r²SCAN+rVV10 gives a tetragonal YSi2(001)/defect chalcopyrite ZnAl2Se4(001) stack, lattice match 2 (remark: this method failed a lab check: work of separation) a W_sep of 0.795 J m⁻².

HSE06 hybrid DFT gives interstitial H in Li2PtH6 (space group Fm-3m) (remark: further charges may be stable) an ε(+/-) − Ev of 3.19 eV and an Ec − ε(+/-) of 0.70 eV.

r²SCAN with HSE06 band edges gives V3Ge deposited on SiGe(110) a Schottky barrier height for electrons of 0.60 eV and a Schottky barrier height for holes of 0.44 eV.

HSE06 hybrid DFT gives Na8Bi2Se (space group No. 71) a calculated smallest direct band-gap energy Eg,dir of 0.35 eV and a calculated Eg^SOC of 0.00 eV.